## NpPbLiBr6 (space group #163)
r2SCAN+rVV10 results
electron DOS effective mass: 12 m_e
effective density of states in the conduction band at 300 K: 1.1e+21 cm⁻³
spacing of the two lowest conduction bands in the spin channel of the CBM: 0.00 eV
absolute energy difference between the majority- and minority-spin conduction band edges: 0.61 eV
hole effective mass m_h*: 26 m_e
valence-band density-of-states effective mass: 9.4 m_e

## amorphous Zr35Ta28Nb27Ge10 oxide
r2SCAN+rVV10 results
remark: a learned potential made the glass
material density: 5.72 g cm⁻³